{"compound": "Al7Ba2Ir2Tl", "space_group": "P2/m, no. 10", "method": "MACE-MPA-0 (machine-learned potential)", "min. optical phonon freq. at Γ (imag. as negative) [cm-1]": 24.23}
{"compound": "AgLa2NaTe4", "space_group": "P2/m, no. 10", "method": "DFT (PBEsol)", "min. optical phonon freq. at Γ (imag. as negative) [cm-1]": -36.86}
{"compound": "DyFe2O6", "space_group": "P-31m", "method": "CHGNet 0.3.0 (machine-learned potential)", "min. optical phonon freq. at Γ (imag. as negative) [cm-1]": 43.85}
{"compound": "AlYZn4", "space_group": "P6/mmm, no. 191", "method": "HISS", "min. optical phonon freq. at Γ (imag. as negative) [cm-1]": 65.94}
{"compound": "Pb6SnS7", "space_group": "R-3m", "method": "PET-MAD-S 1.6 (machine-learned potential)", "min. optical phonon freq. at Γ (imag. as negative) [cm-1]": 16.86}
{"compound": "Ba2O6PdY", "space_group": "Fm-3m, no. 225", "method": "MACE-MPA-0 (machine-learned potential)", "min. optical phonon freq. at Γ (imag. as negative) [cm-1]": 30.96}
{"compound": "CaNiRhSi2", "space_group": "I-4m2, no. 119", "system": "+2.4% strain along the [110] axis, no transverse cell relaxation", "method": "DFT (PBEsol)", "min. optical phonon freq. at Γ (imag. as negative) [cm-1]": 170.0}
{"compound": "GaHfIr2", "space_group": "I4/mmm, no. 139", "method": "r2SCAN meta-GGA", "min. optical phonon freq. at Γ (imag. as negative) [cm-1]": 122.2, "basal-plane ρe-ph at 300 K [μΩ·cm]": 44.89, "c-axis electron-phonon resistivity at 300 K [μΩ·cm]": 3.920, "electron-phonon mass enhancement parameter λ": 0.238, "conduction-electron mean free path at 300 K [nm]": 17.00}
{"compound": "Ag3Pd4", "space_group": "I4/mmm, no. 139", "system": "fixed Au4Ag3 cell", "method": "PET-OMat-S (machine-learned potential)", "min. optical phonon freq. at Γ (imag. as negative) [cm-1]": 36.62}
{"compound": "O6V2Zn", "space_group": "C2/m, no. 12", "system": "fixed CdV2O6 cell", "method": "DFT (PBEsol)", "min. optical phonon freq. at Γ (imag. as negative) [cm-1]": 101.1, "average electronic part of the relative permittivity": 5.851, "directionally averaged long-wavelength refractive index": 2.419}
{"compound": "NbPd2", "space_group": "Immm, no. 71", "system": "pressure: 4 GPa", "method": "PET-OMat-S (machine-learned potential)", "min. optical phonon freq. at Γ (imag. as negative) [cm-1]": 132.1}
{"compound": "In4GeO8", "space_group": "C2/m", "method": "DFT (PBEsol)", "min. optical phonon freq. at Γ (imag. as negative) [cm-1]": 50.79, "average electronic part of the relative permittivity": 4.745, "directionally averaged long-wavelength refractive index": 2.178}
{"compound": "Cl4CuLi3", "space_group": "R3m, no. 160", "method": "vdW-DF2", "min. optical phonon freq. at Γ (imag. as negative) [cm-1]": 37.34}
{"compound": "Ag2CuPt3", "space_group": "P-3m1, no. 164", "system": "+2% strain along the [11-20] axis, no transverse cell relaxation", "method": "DFT (PBEsol)", "min. optical phonon freq. at Γ (imag. as negative) [cm-1]": 33.73}
{"compound": "Co3GePdSi3", "space_group": "R3, no. 146", "method": "PET-OMat-S (machine-learned potential)", "min. optical phonon freq. at Γ (imag. as negative) [cm-1]": 117.4}
{"compound": "B2 AlRh", "system": "(110) in-plane biaxial strain of -3%, no out-of-plane cell relaxation", "method": "HSE06 hybrid DFT", "min. optical phonon freq. at Γ (imag. as negative) [cm-1]": 300.6}